| crystal | symmetry | system | method | Seebeck coefficient at 300 K and an electron concentration of 10²⁰ cm⁻³ in the constant relaxation time approximation [μV/K] | Seebeck coefficient at 300 K and a hole concentration of 10²⁰ cm⁻³ in the constant relaxation time approximation [μV/K] |
|---|---|---|---|---|---|
| Li2BaMg2Si2 | R-3m, no. 166 | temperature: 300, doping: 20 | a constant relaxation time in r²SCAN with spin-orbit coupling | -50 | 23 |
| NaLiZn2Bi2 | P-3m1, no. 164 | temperature: 300, doping: 20 | a constant relaxation time in r²SCAN with spin-orbit coupling | -102 | 149 |